Calculated properties

| Crystal | Space group | System | Functional | Remark | Result |
|---|---|---|---|---|---|
| trigonal Ba2SrAs2 | P-3m1 | under biaxial strain of +1.5% in the (0001) plane, other dimensions fixed | LDA | - | lowest zone-center optical phonon frequency (negative if imaginary) 71.14 cm^-1 |
| SrAu2AgZn2 | P-3m1 | - | MACE-MPA-0 (machine-learned potential) | - | lowest zone-center optical phonon frequency (negative if imaginary) 49.44 cm^-1 |
| triclinic SrAu2SiS3Se | P1 | - | r2SCAN | - | lowest zone-center optical phonon frequency (negative if imaginary) 29.39 cm^-1; direction-averaged optical dielectric constant 5.742; long-wavelength index of refraction (isotropic average) 2.396 |
| orthorhombic Ca2PdNiZn | Imm2 | under 10 GPa | PBEsol | - | lowest zone-center optical phonon frequency (negative if imaginary) 109.5 cm^-1 |
| KLaTi2O6 | C2/m | - | SevenNet-0 (machine-learned potential) | - | lowest zone-center optical phonon frequency (negative if imaginary) 34.74 cm^-1 |
| trigonal Sr2CdP2 | P3m1 | - | PBEsol | - | lowest zone-center optical phonon frequency (negative if imaginary) 63.99 cm^-1 |
| rhombohedral USn | R-3m | uniaxial strain ε = +2.4% along [0001] | SOGGA | - | lowest zone-center optical phonon frequency (negative if imaginary) 59.23 cm^-1 |
| monoclinic VF2Cl2 | P2/c | under 3 GPa | rVV10 | - | lowest zone-center optical phonon frequency (negative if imaginary) 73.05 cm^-1 |
| K3Bi3Te2SSe3 | Cm | - | HISS | - | lowest zone-center optical phonon frequency (negative if imaginary) 23.46 cm^-1 |
| MoZr2TiN4 | Pmm2 | - | PBEsol | - | lowest zone-center optical phonon frequency (negative if imaginary) -158.3 cm^-1 |
| tetragonal Ca6AgAuGa4 | I4/mmm | - | PBEsol | - | lowest zone-center optical phonon frequency (negative if imaginary) 20.53 cm^-1 |
| rhombohedral Zr2Ir3Cd2 | R-3m | uniaxial strain ε = +2.4% along [1-100] | r2SCAN | - | lowest zone-center optical phonon frequency (negative if imaginary) 68.42 cm^-1 |
| monoclinic strontium disulfide (SrS2) | C2/c | - | r2SCAN | - | lowest zone-center optical phonon frequency (negative if imaginary) 91.28 cm^-1; orientation-averaged phonon thermal conductivity at 300 K 3.642 W/m·K; lattice thermal conductivity (κ_xx + κ_yy + κ_zz)/3 at 300 K with one isotope per element 3.659 W/m·K |
| tetragonal Mn3Ni2 | P4/mmm | - | PBEsol | doubtful | lowest zone-center optical phonon frequency (negative if imaginary) 83.44 cm^-1 |
| tetragonal Ni3Sn | I4/mmm | under biaxial strain of -3% in the (110) plane, other dimensions fixed | PBEsol | - | lowest zone-center optical phonon frequency (negative if imaginary) 184.3 cm^-1 |
| hexagonal LaTlO3 | P6_3/mmc | with the lattice vectors of LaInO3 | PBEsol | - | lowest zone-center optical phonon frequency (negative if imaginary) -75.11 cm^-1; direction-averaged optical dielectric constant 5.372; long-wavelength index of refraction (isotropic average) 2.318; optical birefringence (extraordinary minus ordinary) -0.020 |